DD-PBE0 predicts that CsYCdCl6 (P312) has a calculated band gap Eg of 7.45 eV.

AK13 gives CaPb2Te2Se (Immm) a calculated band gap Eg of 1.90 eV.

HSE06 gives BiSe2 (C2/m) a calculated band gap Eg of 1.16 eV.

HSE06 gives RbAmO2F2 (R-3m) (remark: doubtful) a calculated band gap Eg of 2.74 eV.

HSE06 gives a (0001)-oriented slab of Cu2Sn3 (approximately 8 Å thick, with Ni on the outermost Cu sites) a calculated band gap Eg of 0.00 eV.

r²SCAN0 predicts that MgGa2HfO6 (R3) has a calculated band gap Eg of 6.63 eV.

HISS+SOC predicts that Pb3Cd2S5 (I4/mmm) (+1.5% biaxial strain in the (100) plane, other dimensions held) has a calculated band gap Eg of 0.87 eV.

HSE03 gives Ir7Rh3 (C2/m) a calculated band gap Eg of 0.00 eV.

r²SCAN+rVV10 gives chalcopyrite ZnGeSb2 (I-42d) a calculated band gap Eg of 0.23 eV.

HSE06 predicts that Ba2AlO3Br (P4/nmm) has a calculated band gap Eg of 4.57 eV.

PBEsol predicts that rhombohedral CsGeI3 has a calculated band gap Eg of 0.52 eV. In experiments on CsGeI3 (R3m), the band gap is 1.6 eV.

MS1 predicts that Cd3S2Te (Imm2) has a calculated band gap Eg of 0.91 eV.